| formula | space group | theory | remark | result |
|---|---|---|---|---|
| Sc4CoC2O | Pmma | r²SCAN | - | conventional cell volume (32 atoms) 448.6 Å³; volume per atom 14.02 Å³ |
| orthorhombic barium chromium telluride (BaCr<sub>2</sub>Te<sub>4</sub>) | Pnma | r²SCAN | - | unit-cell volume (28 atoms) 810.0 Å³ |
| triclinic cadmium vanadium oxide (CdV<sub>4</sub>O<sub>10</sub>) | P-1 | r2SCAN+U | - | cell volume V 371.1 Å³; number of formula units Z 2 |
| hexagonal IrB (iridium monoboride) | P6<sub>3</sub>/mmc | rev-vdW-DF2 | - | volume of the conventional unit cell 41.92 Å³; number of formula units Z 2; volume per atom 10.48 Å³ |
| tetragonal potassium barium bismuth antimonide (K<sub>2</sub>Ba<sub>2</sub>BiSb) | P-4m2 | GGA-PBEsol | - | unit cell volume (12 atoms) 551.2 Å³ |
| InAs | P-6m2 | HISS+SOC | - | unit cell volume 43.91 Å³; number of atoms in the cell 2; volume per atom 21.96 Å³ |
| monoclinic molybdenum tungsten oxide (Mo<sub>3</sub>WO<sub>12</sub>) | Pm | GGA-PBEsol | - | cell volume V 223.9 Å³; number of formula units Z 1 |
| Hf2MoAu | P4/mmm | r²SCAN | - | unit-cell volume (Z = 1) 74.88 Å³ |
| rhombohedral CsMnCl<sub>3</sub> (cesium manganese chloride) | R-3m | r²SCAN | - | volume of the unit cell (hexagonal axes, Z = 9) 1257 Å³ |
| tetragonal Ti-V-Ru compound Ti<sub>5</sub>VRu<sub>4</sub> | P4/mmm | r²SCAN | - | conventional cell volume 147.0 Å³; number of formula units Z 1 |
| AgZnPO4 | I-4 | MACE-MPA-0 (machine-learned potential) | - | unit cell volume (Z = 2) 209.7 Å³ |
| cubic Mg-Au-Zn compound MgAuZn<sub>2</sub> | F-43m | r²SCAN | - | unit cell volume 254.9 Å³; number of atoms in the cell 16 |
| TiB | Pnma | HSE | - | unit cell volume 83.58 Å³; number of atoms in the cell 8; volume per atom 10.45 Å³ |
| La2Ni4InSi3 | P-4m2 | r²SCAN | - | volume of the unit cell 170.8 Å³; number of atoms in the cell 10 |
| orthorhombic ordered Hf<sub>0.125</sub>Zr<sub>0.875</sub> | Immm | GGA-PBEsol | - | unit cell volume (16 atoms) 354.7 Å³ |
| tetragonal NpSb<sub>2</sub> (neptunium diantimonide) | P4/nmm | r²SCAN | not the ground state | unit cell volume 166.4 Å³; number of atoms in the cell 6 |
| tetragonal Zn<sub>2</sub>OSe | I-42d | r²SCAN | - | unit cell volume (16 atoms) 262.6 Å³ |
| triclinic Ag<sub>2</sub>Mo<sub>2</sub>O<sub>7</sub> (silver dimolybdate) | P-1 | r²SCAN | - | conventional cell volume 292.4 Å³; number of atoms in the cell 22 |
| tetragonal Mg-Au-Al compound MgAuAl | P4/nmm | r²SCAN | - | unit cell volume 110.3 Å³; number of atoms in the cell 6; volume per atom 18.39 Å³ |
| tetragonal hafnium telluride (HfTe) | P4/nmm | r²SCAN | - | volume of the conventional unit cell (Z = 2) 103.2 Å³ |
| tetragonal lithium magnesium cadmium antimonide (Li<sub>2</sub>MgCdSb<sub>2</sub>) | P-4m2 | GGA-PBEsol | - | unit-cell volume 144.0 Å³; number of formula units Z 1 |
| baddeleyite titanium dioxide | - | r²SCAN | - | cell volume 116.4 Å³; number of atoms in the cell 12 |
| CsHg(CO3)F | P-6 | r²SCAN | - | conventional cell volume (7 atoms) 120.3 Å³ |
| orthorhombic sodium barium germanide (NaBaGe) | Cmcm | r²SCAN | - | volume of the unit cell 424.4 Å³; number of atoms in the cell 12; volume per atom 35.37 Å³ |